Computed values

r²SCAN run on tetragonal YGaH4F2 [No. 139] finished: cell volume V = 241.4 Å³, number of formula units Z = 2
HSE06 run on orthorhombic BaCaAl4O8 [No. 44] finished: unit cell volume (28 atoms) = 369.0 Å³
r2SCAN+rVV10 run on cubic silicon ditelluride [No. 205] finished: unit cell volume = 309.1 Å³, number of atoms in the cell = 12
HSE06 run on orthorhombic MoSi2O5(AsO4) [No. 37] finished: cell volume = 1430 Å³, number of formula units Z = 8
MACE-MPA-0 (machine-learned potential) run on LiAg7O4 [R-3m] finished: volume of the unit cell (hexagonal axes, Z = 3) = 649.0 Å³
PBEsol run on hexagonal RbMo3Te3 [No. 176] finished: unit-cell volume = 380.2 Å³, number of atoms in the cell = 14
r2SCAN+rVV10 run on Tl2SiSe3 [P-1] finished: cell volume (Z = 2) = 342.4 Å³
r²SCAN run on rhombohedral Ca4HgSe5 [No. 160] finished: volume of the conventional unit cell (hexagonal axes, 30 atoms) = 1022 Å³